First-principles data

Crystal; Symmetry; Functional; Result
AgInHfTe3; P21/m; r2SCAN+rVV10; "electron effective mass along the b axis 0.39 m₀; electron effective mass at 4° from the normal to the ab plane 1.2 m₀; effective electron mass at 4° to the a direction 1.7 m₀"
Cs2RbVO4; P2_1/m; r²SCAN; "electron effective mass along the b axis 1.6 m₀; effective electron mass at 4° to the a direction 2.2 m₀; electron effective mass at 4° from the normal to the ab plane 3.3 m₀"
C12H9BrN2; P-1; r2SCAN+rVV10; "effective electron mass at 4° to the a direction 2.5 m₀; m_e* at 2° from [1−1−1] 7.0 m₀; m_e* at 13° from [01−1] 26 m₀"
BiSe2; C2/m; r2SCAN+rVV10; "electron effective mass along the b axis 0.17 m₀; effective electron mass at 2° to the a direction 0.21 m₀; electron effective mass at 2° from the normal to the ab plane 0.32 m₀"